Computed values

Within r2SCAN+rVV10, LiAlF4 (space group I-4) is found to have a total magnetic moment of 0.00 μB/formula unit.
cubic CrUBa2O6 (space group Fm-3m) was studied in TPSSh (remark: other calculations of this phase find no net moment), where its total magnetic moment equals 4.0 μB/formula unit.
Within r2SCAN+rVV10, monoclinic Be2H4NBr (space group C2) is found to have a total magnetic moment of 0.00 μB/formula unit.
Li4CoSn2S7 (space group C2) was studied in optB86b-vdW (remark: another spin order may be lower), where its total magnetic moment equals 3.00 μB/formula unit.
Within DFT (r2SCAN), tetragonal GaMn7N2 (space group P4/mmm) (remark: the magnetic order is undecided) is found to have a total magnetic moment of 9.91 μB/formula unit.
Within DFT (r2SCAN), KNiRhCl6 (space group P-31m) (remark: another spin order may be lower) is found to have a total magnetic moment of 2.00 μB/formula unit.
trigonal ThCeO4 (space group P-3m1) was studied in DFT (r2SCAN), where its total magnetic moment equals 0.00 μB/formula unit.
Within DFT (r2SCAN), cubic V6GeSi (space group Pm-3) is found to have a total magnetic moment of 1.4 μB/formula unit.
Within r2SCAN+rVV10, tetragonal Ga2FeCuTl2Te6 (space group P-4m2) is found to have a total magnetic moment of 0.00 μB/formula unit.
Within r2SCAN+rVV10, rhombohedral NdPrTe2 (space group R-3m) (remark: 4f moments left out) is found to have a total magnetic moment of 0.00 μB/formula unit.
Within DFT-PBE, Ni3B (space group Pnma) is found to have a total magnetic moment of 0.00 μB/formula unit.
Cs2Cr2Se3 (space group P21/m) was studied in DFT-PBE, where its total magnetic moment equals 0.00 μB/formula unit.
Within DFT (r2SCAN), hexagonal Rh3Th7 (space group P6_3mc) is found to have a total magnetic moment of 0.00 μB/formula unit.
Within DFT (r2SCAN), Be4WN4 (space group P63/mmc) is found to have a total magnetic moment of 0.00 μB/formula unit.
Within hybrid DFT (HSE06), monoclinic Ti6Ca6GeF40 (space group C2/m) is found to have a total magnetic moment of 0.00 μB/formula unit.
rhombohedral TeCl3F3 (space group R3m) was studied in r2SCAN+D4, where its total magnetic moment equals 0.00 μB/formula unit.